Simulation summary

BaPd2Sn in Pnma, (210) surface by r2SCAN → specific surface energy 0.8 J/m^2
Mn₂Rh₂H (221) in Cmce by r2SCAN → specific surface energy 1.8 J/m^2
ordered Sn₀.₅Si₀.₅O₂ (010) in Cmmm, slab thickness = 12.9 Å by PBEsol+D3(BJ) (remark: doubtful: it includes the strain energy of another functional's geometry) → specific surface energy 1.6 J/m^2
Li₄BaBi₂ (10-10) in R-3m, slab thickness = 4.2 Å by PET-OMat-S (machine-learned potential) (remark: doubtful: the cells may differ in a second way, such as a distortion that only some of them made, so their differences needn't come from the stated change) → specific surface energy 0.5 J/m^2
NaBiTe₂ (100) in Fd-3m by r²SCAN+rVV10 → specific surface energy 0.3 J/m^2
ordered Ge₀.₀₆₂₅Si₀.₉₃₇₅C (211) in P-42m by r2SCAN (remark: may be polar) → specific surface energy 3.8 J/m^2
NbSiSb in P4/nmm, (100) surface, ending in half a plane of NbSiSb over NbSiSb by r2SCAN → specific surface energy 1.8 J/m^2
K₅CuO₂(O₂) in P2₁2₁2₁, (110) facet by r²SCAN+U (remark: may be polar) → specific surface energy 0.3 J/m^2